First-principles data

Task: estimate the r2SCAN result for CaNiBN (P4/nmm).
Answer: average partial charge on calcium by Bader partitioning 1.48 e, average partial charge on nickel by Bader partitioning -0.13 e, average partial charge on boron by Bader partitioning 0.73 e and average partial charge on nitrogen by Bader partitioning -2.08 e

Q: What does WC give for Rb3TcO4 (I-42m, tetragonal) (-1% uniaxial deformation along [100]) (remark: doubtful)?
A: The hole conductivity effective mass (directional harmonic mean) is 6.155 mₑ.

Q: What does r2SCAN give for TiMnFeBe (F-43m, cubic)?
A: The elastic shear modulus is 79 GPa and the Young's modulus of elasticity is 202 GPa.

Task: estimate the r2SCAN result for LaMn2Si3 (Cmcm).
Answer: ρ 5.70 g/cm^3